Crystal, Space group, Functional, Result
SmRhGe, Pnma, r2SCAN, energy above the convex hull 0.0 meV per atom; DOS at E_F 0.50 per eV per atom; bare Sommerfeld coefficient 3.54 mJ/(mol K²); crystal density 9.29 g cm⁻³
TiTa5, Cmmm, r2SCAN, energy above the convex hull 44 meV per atom; cohesive energy 7.37 eV/atom; DOS at E_F 1.30 per eV per atom; bare Sommerfeld coefficient 18.42 mJ/(mol K²); crystal density 14.72 g cm⁻³; SOC-corrected formation energy 0.032 eV/atom
KIrPtGe2, I-4m2, r2SCAN, energy above the convex hull 0.0 meV per atom; cohesive energy 4.74 eV/atom; DOS at E_F 0.21 per eV per atom; bare Sommerfeld coefficient 2.50 mJ/(mol K²); crystal density 8.50 g cm⁻³; SOC-corrected formation energy -0.433 eV/atom
NbNi2Pd, Pmmn, r2SCAN, energy above the convex hull 58 meV per atom; cohesive energy 5.24 eV/atom; DOS at E_F 0.64 per eV per atom; bare Sommerfeld coefficient 6.04 mJ/(mol K²); crystal density 9.98 g cm⁻³
Cu6Zn8Si, R-3, r2SCAN, energy above the convex hull 70 meV per atom; cohesive energy 2.70 eV/atom; DOS at E_F 0.25 per eV per atom; bare Sommerfeld coefficient 8.7 mJ/(mol K²); crystal density 7.38 g cm⁻³
LaFeBN, P4/nmm, r2SCAN, energy above the convex hull 83 meV per atom; cohesive energy 5.77 eV/atom; DOS at E_F 0.29 per eV per atom; bare Sommerfeld coefficient 2.72 mJ/(mol K²); crystal density 6.82 g cm⁻³
Y2Zn15Al2, R-3m, r2SCAN, energy above the convex hull 2 meV per atom; cohesive energy 2.25 eV/atom; DOS at E_F 0.17 per eV per atom; bare Sommerfeld coefficient 7.8 mJ/(mol K²); crystal density 6.79 g cm⁻³
HfZr2, Cmcm, r2SCAN, energy above the convex hull 42 meV per atom; cohesive energy 5.90 eV/atom; DOS at E_F 0.74 per eV per atom; bare Sommerfeld coefficient 5.19 mJ/(mol K²); crystal density 8.64 g cm⁻³; SOC-corrected formation energy 0.010 eV/atom
CeZn2, Imma, r2SCAN, energy above the convex hull 0.0 meV per atom; cohesive energy 2.66 eV/atom; DOS at E_F 1.04 per eV per atom; bare Sommerfeld coefficient 7.38 mJ/(mol K²); crystal density 7.08 g cm⁻³
Ag8Sn3, C2/m, r2SCAN, energy above the convex hull 54 meV per atom; cohesive energy 2.92 eV/atom; DOS at E_F 0.32 per eV per atom; bare Sommerfeld coefficient 8.1 mJ/(mol K²); crystal density 9.62 g cm⁻³; SOC-corrected formation energy 0.056 eV/atom
Mn3Rh13, Amm2, r2SCAN, energy above the convex hull 22 meV per atom; cohesive energy 5.18 eV/atom; DOS at E_F 1.19 per eV per atom; bare Sommerfeld coefficient 44.8 mJ/(mol K²); crystal density 11.36 g cm⁻³
Au8Al2Ge, C2/m, r2SCAN, energy above the convex hull 70 meV per atom; cohesive energy 3.62 eV/atom; DOS at E_F 0.25 per eV per atom; bare Sommerfeld coefficient 6.6 mJ/(mol K²); crystal density 14.86 g cm⁻³; SOC-corrected formation energy -0.131 eV/atom
SrPtZnAl2, I4mm, r2SCAN, energy above the convex hull 63 meV per atom; cohesive energy 3.92 eV/atom; DOS at E_F 0.54 per eV per atom; bare Sommerfeld coefficient 6.35 mJ/(mol K²); crystal density 6.59 g cm⁻³; SOC-corrected formation energy -0.681 eV/atom
LaY2Zn4Si4, Immm, r2SCAN, energy above the convex hull 35 meV per atom; cohesive energy 3.93 eV/atom; DOS at E_F 0.27 per eV per atom; bare Sommerfeld coefficient 7.0 mJ/(mol K²); crystal density 5.46 g cm⁻³
CaCu8P4, I4/m, r2SCAN, energy above the convex hull 59 meV per atom; cohesive energy 3.87 eV/atom; DOS at E_F 0.28 per eV per atom; bare Sommerfeld coefficient 8.7 mJ/(mol K²); crystal density 5.90 g cm⁻³
Ag4ZnAl, Cmmm, r2SCAN, energy above the convex hull 21 meV per atom; cohesive energy 2.80 eV/atom; DOS at E_F 0.24 per eV per atom; bare Sommerfeld coefficient 3.36 mJ/(mol K²); crystal density 8.94 g cm⁻³
Ba3Ga3Si, Imm2, r2SCAN, energy above the convex hull 28 meV per atom; cohesive energy 3.27 eV/atom; DOS at E_F 0.47 per eV per atom; bare Sommerfeld coefficient 7.77 mJ/(mol K²); crystal density 4.82 g cm⁻³
Sr2Ca6Mn8O23, Pmm2, r2SCAN+U, energy above the convex hull 56 meV per atom; DOS at E_F 0.07 per eV per atom; bare Sommerfeld coefficient 6.2 mJ/(mol K²); crystal density 4.75 g cm⁻³
Ba5Bi2P, C2/c, r2SCAN+rVV10, energy above the convex hull 58 meV per atom; cohesive energy 3.60 eV/atom; DOS at E_F 0.08 per eV per atom; bare Sommerfeld coefficient 1.52 mJ/(mol K²); crystal density 5.40 g cm⁻³; SOC-corrected formation energy -1.118 eV/atom
Sc2MgRh4In, R-3m, r2SCAN, energy above the convex hull 0.0 meV per atom; cohesive energy 5.13 eV/atom; DOS at E_F 0.33 per eV per atom; bare Sommerfeld coefficient 6.24 mJ/(mol K²); crystal density 8.31 g cm⁻³
SnSb2Te3, P-3m1, r2SCAN+rVV10, energy above the convex hull 23 meV per atom; cohesive energy 2.91 eV/atom; DOS at E_F 0.50 per eV per atom; bare Sommerfeld coefficient 7.02 mJ/(mol K²); crystal density 6.47 g cm⁻³; SOC-corrected formation energy -0.140 eV/atom
CoMn4O8, C2/m, r2SCAN+U, energy above the convex hull 89 meV per atom; DOS at E_F 0.017 per eV per atom; bare Sommerfeld coefficient 0.5 mJ/(mol K²); crystal density 4.61 g cm⁻³
Ce3ReN6, Cmc21, r2SCAN, energy above the convex hull 0.0 meV per atom; cohesive energy 6.15 eV/atom; DOS at E_F 0.65 per eV per atom; bare Sommerfeld coefficient 15.2 mJ/(mol K²); crystal density 7.46 g cm⁻³; SOC-corrected formation energy -1.324 eV/atom
La11In9Al4, Cmmm, r2SCAN, energy above the convex hull 57 meV per atom; cohesive energy 3.87 eV/atom; DOS at E_F 0.56 per eV per atom; bare Sommerfeld coefficient 31.7 mJ/(mol K²); crystal density 6.35 g cm⁻³